First-principles data

a-Sb-Te-Se (23 at.% Te and 18 at.% Se, balance Sb) by r²SCAN+rVV10 (remark: a learned potential made the glass) => vibrational entropy at 300 K 5.83 k_B per atom, zero point energy EZP 18.5 meV atom⁻¹
amorphous Sn57In20Ga14Al9 oxide by r²SCAN+rVV10 (remark: a learned potential made the glass) => vibrational entropy at 300 K 2.33 k_B per atom, zero point energy EZP 69.4 meV atom⁻¹
a-Se-Sb-Ge (35 at.% Sb and 25 at.% Ge, balance Se) by r²SCAN+rVV10 (remark: a learned potential made the glass) => vibrational entropy at 300 K 5.16 k_B per atom, zero point energy EZP 23.9 meV atom⁻¹
Cu-Zr-Si metallic glass (18 at.% Zr and 12 at.% Si, balance Cu) by DFT (r2SCAN) (remark: a learned potential made the glass) => vibrational entropy at 300 K 4.04 k_B per atom, zero point energy EZP 32.1 meV atom⁻¹
a-Se-Ge-Te-P (10 at.% Ge, 7 at.% Te and 5 at.% P, balance Se) by r²SCAN+rVV10 (remark: a learned potential made the glass) => vibrational entropy at 300 K 5.11 k_B per atom, zero point energy EZP 26.7 meV atom⁻¹
a-Ge-Te-Se (34 at.% Te and 18 at.% Se, balance Ge) by r²SCAN+rVV10 (remark: a learned potential made the glass) => vibrational entropy at 300 K 5.26 k_B per atom, zero point energy EZP 22.7 meV atom⁻¹
a-B0.385C0.615:H (9 at.% H, ρ = 2.450 g/cm³) by r²SCAN+rVV10 (remark: a learned potential made the glass) => vibrational entropy at 300 K 0.678 k_B per atom, zero point energy EZP 159 meV atom⁻¹
a-ITZO (Sn:Zn:In = 40:36:24) by r²SCAN+rVV10 (remark: a learned potential made the glass) => vibrational entropy at 300 K 2.59 k_B per atom, zero point energy EZP 63.1 meV atom⁻¹
Fe-Ni-B metallic glass (16 at.% Ni and 13 at.% B, balance Fe) by DFT (r2SCAN) (remark: a learned potential made the glass) => vibrational entropy at 300 K 3.22 k_B per atom, zero point energy EZP 43.6 meV atom⁻¹
a-Se-Ge-Sb-Te (25 at.% Ge, 9 at.% Sb and 5 at.% Te, balance Se) by r²SCAN+rVV10 (remark: a learned potential made the glass) => vibrational entropy at 300 K 4.96 k_B per atom, zero point energy EZP 26.8 meV atom⁻¹
a-IZO (In:Zn = 72:28) by r²SCAN+rVV10 (remark: a learned potential made the glass) => vibrational entropy at 300 K 2.78 k_B per atom, zero point energy EZP 58.6 meV atom⁻¹
amorphous Ge13Sb9Te71Se7 by r²SCAN+rVV10 (remark: a learned potential made the glass) => vibrational entropy at 300 K 5.92 k_B per atom, zero point energy EZP 18.8 meV atom⁻¹